Task: estimate the PBEsol+DMFT result for Pd5PtAl2 [I4/mmm].
Answer: Sommerfeld coefficient γ 12.088 mJ/(mol K²)

Q: What does PBEsol+DMFT give for SrRu2S4O2 [C2] (-1% biaxial strain in the (001) plane)?
A: The Sommerfeld coefficient γ is 8.523 mJ/(mol K²).

Q: What does PBEsol+DMFT give for an atomically thin sheet of CoPtSe$_4$ [P2/m, no. 10] (3-layer-thick film)?
A: The Sommerfeld coefficient γ is 9.426 mJ/(mol K²).

Q: What does PBEsol+DMFT give for titanium(II) telluride (TiTe) [P-6m2, no. 187]?
A: The Sommerfeld coefficient γ is 1.414 mJ/(mol K²).

Task: estimate the PBEsol+DMFT result for TaNb3 [P2/m].
Answer: Sommerfeld coefficient γ 14.972 mJ/(mol K²)

Q: What does PBEsol+DMFT give for rock-salt TiC [Fm-3m]?
A: The Sommerfeld coefficient γ is 0.672 mJ/(mol K²).
In experiments on TiC (Fm-3m), the Sommerfeld coefficient is 0.51 mJ/(mol K²) (B1 (NaCl type)).

Task: estimate the PBEsol+DMFT result for Y3RhPd2InSn2 [Amm2].
Answer: Sommerfeld coefficient γ 10.899 mJ/(mol K²)

Task: estimate the PBEsol+DMFT result for La2Mo2C3 [C2/m].
Answer: Sommerfeld coefficient γ 7.000 mJ/(mol K²)

Q: What does PBEsol+DMFT give for GeMo$_2$SiSb$_2$ [P-4m2, no. 115]?
A: The Sommerfeld coefficient γ is 13.242 mJ/(mol K²).

Q: What does PBEsol+DMFT give for Hf$_4$MnFe$_3$ [P4/mmm, no. 123]?
A: The Sommerfeld coefficient γ is 18.328 mJ/(mol K²).

Q: What does PBEsol+DMFT give for SrRuP [P4/nmm, no. 129] (biaxial ε$_∥$ = -2.4%, (001) plane)?
A: The Sommerfeld coefficient γ is 4.068 mJ/(mol K²).

Q: What does PBEsol+DMFT give for Ni2SmP2 [Fmmm]?
A: The Sommerfeld coefficient γ is 4.490 mJ/(mol K²).

Q: What does PBEsol+DMFT give for the (001) surface of CoNi2 [Immm] (11.0 Å film)?
A: The Sommerfeld coefficient γ is 81.12 mJ/(mol K²).

Task: estimate the PBEsol+DMFT result for Rh3Ga [Pm-3m].
Answer: Sommerfeld coefficient γ 11.792 mJ/(mol K²)

Q: What does PBEsol+DMFT give for the (1 1 0) CoCuAl$_2$ surface [Fm-3m, no. 225] (8.2 Å thin film)?
A: The Sommerfeld coefficient γ is 6.956 mJ/(mol K²).

Task: estimate the PBEsol+DMFT result for PtCo$_3$Ni [R3m, no. 160] (ε = +1.5% along [010], all other strain components zero).
Answer: Sommerfeld coefficient γ 76.50 mJ/(mol K²)